Calculated properties

Crystal, Space group, Case, Method, Result, experiment
cubic NaTl3Cl4, I-43m, -, r2SCAN+rVV10, density 6.00 g/cm³; cohesive energy 3.08 eV/atom, -
rhombohedral Nb2Mo3, R-3m, -, PET-OMat-S (machine-learned potential), shear modulus (Hill average) 77.28 GPa; Young's modulus (Hill average) 207.6 GPa; elastic constant C11 320.5 GPa; elastic constant C12 164.4 GPa; elastic constant C13 181.9 GPa; elastic constant C33 289.1 GPa, -
cubic Na2NiF6, Fm-3m, -, r2SCAN+U, formation energy -2.29 eV per atom, -
V, Im-3m, -, GGA-PBEsol, density of states within about 0.2 eV of the Fermi level 1.711 states/eV per atom; mean Fermi velocity 4.100 10⁵ m/s; shear modulus (Hill average) 35.12 GPa; Young's modulus (Hill average) 99.48 GPa; elastic constant C11 294.9 GPa; elastic constant C12 149.3 GPa, "shear modulus 47 GPa (300 K), Young's modulus 130 GPa (bcc), C11 232 GPa (bcc), C12 119 GPa (single crystal, 300 K)"
cubic Ti6TlBi, Pm-3, -, GGA-PBEsol, density 8.19 g/cm³; states at Fermi level 1.73 per eV per atom, -
orthorhombic Cs2NiAs2, Cmcm, -, GGA-PBE, volume 33.5 Å³ per atom, -
hexagonal MoFeB, P-62m, -, MS2, magnetic moment 0.44 μB per atom, -
Hf2ZrS6, -, "freestanding sheet, both in-plane lattice constants changed by -1%", HSE06@PBE, ionization energy 6.78 eV, -